Calculated properties

Compound & Space group & Functional & Remark & Result \\
\hline
perovskite GdMnO$_3$ & - & HSE06 hybrid DFT & - & cell volume (Z = 4) 232.4 Å³ \\
rhombohedral Bi & R-3m & r2SCAN+rVV10 & - & volume of the unit cell (hexagonal axes, 6 atoms) 213.7 Å³ \\
C$_2$TaV & P4/mmm & PW91 & - & unit cell volume 41.32 Å³; number of atoms in the cell 4 \\
wolframite-type FeNbO$_4$ & - & CHGNet 0.3.0 (machine-learned potential) & not the ground state & cell volume V (12 atoms) 136.1 Å³ \\
AlCu & Cmme & rVV10 & - & unit cell volume 220.1 Å³; number of formula units Z 8 \\
KNaS & P$\bar{4}$3m & r2SCAN+rVV10 & - & unit cell volume 333.2 Å³; number of atoms in the cell 12 \\
AlIn$_2$N$_3$ & Imm2 & PET-MAD-S 1.6 (machine-learned potential) & - & conventional cell volume (Z = 2) 163.8 Å³; volume per atom 13.65 Å³ \\
Ge$_3$Si$_5$ & Amm2 & DFT (PBEsol) & - & volume of the conventional unit cell 335.3 Å³; number of formula units Z 2 \\
AsBa$_2$O$_3$S$_3$Sc & Fmm2 & DFT (PBEsol) & - & unit cell volume 745.2 Å³; number of formula units Z 4 \\
ScTi3P2 & I4mm & MS-PBEl & - & unit cell volume 189.7 Å³; number of atoms in the cell 12 \\
Li3AlN2 & I-42d & r2SCAN+rVV10 & - & unit cell volume 209.5 Å³; number of atoms in the cell 24 \\
CsNb$_4$O$_{10}$ & C2/m & r2SCAN meta-GGA & - & volume of the unit cell 523.8 Å³; number of atoms in the cell 30; volume per atom 17.46 Å³ \\